DFT results

According to HSE06, Li2CdGeTe4 in I-42m has an a-axis lattice thermal conductivity at 300 K (BTE, HSE06) of 4.30 W/(m K), a b-axis lattice thermal conductivity at 300 K (HSE06, phonon BTE) of 4.30 W/(m K), a lattice thermal cond. κ_latt ∥ c (T = 300 K, HSE06, Boltzmann eq.) of 2.51 W/(m K), a thermal-conductivity-weighted median phonon mean free path at 300 K from HSE06 BTE calculations of 71.6 nm, a mean lattice contribution to the thermal conductivity at 300 K with all elements monoisotopic (Boltzmann equation, HSE06) of 3.79 W/(m K) and a Γ_4ph/Γ_total of heat-carrying modes (300 K, BTE, HSE06) of 19.1 %. According to HSE06, Sc2ZrO5 in Cmc21 has an a-axis lattice thermal conductivity at 300 K (BTE, HSE06) of 13.86 W/(m K), a b-axis lattice thermal conductivity at 300 K (HSE06, phonon BTE) of 10.71 W/(m K), a lattice thermal cond. κ_latt ∥ c (T = 300 K, HSE06, Boltzmann eq.) of 14.58 W/(m K), a thermal-conductivity-weighted median phonon mean free path at 300 K from HSE06 BTE calculations of 81.0 nm, a mean lattice contribution to the thermal conductivity at 300 K with all elements monoisotopic (Boltzmann equation, HSE06) of 13.12 W/(m K) and a Γ_4ph/Γ_total of heat-carrying modes (300 K, BTE, HSE06) of 5.8 %. According to HSE06, lithium metahafnate in Cmmm, No. 65 has an a-axis lattice thermal conductivity at 300 K (BTE, HSE06) of 15.09 W/(m K), a b-axis lattice thermal conductivity at 300 K (HSE06, phonon BTE) of 5.35 W/(m K), a lattice thermal cond. κ_latt ∥ c (T = 300 K, HSE06, Boltzmann eq.) of 17.82 W/(m K), a thermal-conductivity-weighted median phonon mean free path at 300 K from HSE06 BTE calculations of 77.4 nm, a mean lattice contribution to the thermal conductivity at 300 K with all elements monoisotopic (Boltzmann equation, HSE06) of 12.82 W/(m K) and a Γ_4ph/Γ_total of heat-carrying modes (300 K, BTE, HSE06) of 15.6 %. At the HSE06 level, ZnBe2Te3 in Cc, No. 9 shows an a-axis lattice thermal conductivity at 300 K (BTE, HSE06) of 18.78 W/(m K), a b-axis lattice thermal conductivity at 300 K (HSE06, phonon BTE) of 16.85 W/(m K), a lattice thermal cond. κ_latt ∥ c (T = 300 K, HSE06, Boltzmann eq.) of 18.41 W/(m K), a thermal-conductivity-weighted median phonon mean free path at 300 K from HSE06 BTE calculations of 226.0 nm, a mean lattice contribution to the thermal conductivity at 300 K with all elements monoisotopic (Boltzmann equation, HSE06) of 19.50 W/(m K) and a Γ_4ph/Γ_total of heat-carrying modes (300 K, BTE, HSE06) of 7.0 %.